{"compound": "K2PdCl2F4", "space_group": "I4/mmm", "method": "r²SCAN", "hole mass (in the ab plane) [m_e]": 3.9, "hole mass (along c) [m_e]": 2.5}
{"compound": "potassium cerium holmium sulfide K2CeHo2S6", "space_group": "C2/m", "method": "r2SCAN+rVV10", "hole mass (along a) [m_e]": 1.2, "hole mass (along b) [m_e]": 1.7, "hole mass (normal to the ab plane) [m_e]": 6.2}
{"compound": "Fe5Si3O12", "space_group": "Cc", "method": "r2SCAN+U", "hole mass (along b) [m_e]": 18, "hole mass (along a) [m_e]": 35}
{"compound": "sodium silver mercury bromide NaAgHgBr4", "space_group": "Imma", "method": "r2SCAN+rVV10", "hole mass (along c) [m_e]": 1.8, "hole mass (along a) [m_e]": 1.8, "hole mass (along b) [m_e]": 4.7}
{"compound": "silver vanadium fluoride Ag2VF6", "space_group": "P42/mnm", "method": "r2SCAN+U", "hole mass (in the ab plane) [m_e]": 9.8, "hole mass (along c) [m_e]": 12}
{"compound": "LiNbSeS", "space_group": "P-3m1", "method": "r²SCAN", "hole mass (in the ab plane) [m_e]": 0.57, "hole mass (along c) [m_e]": 0.77}
{"compound": "NH4TlCl4", "space_group": "I41/a", "method": "r2SCAN+rVV10", "hole mass (in the ab plane) [m_e]": 14, "hole mass (along c) [m_e]": 2.7}
{"compound": "Sm3ONSe2", "space_group": "C2/m", "method": "r²SCAN", "hole mass (at 14° from a) [m_e]": 1.0, "hole mass (along b) [m_e]": 1.3, "hole mass (at 14° from the normal to the ab plane) [m_e]": 4.8}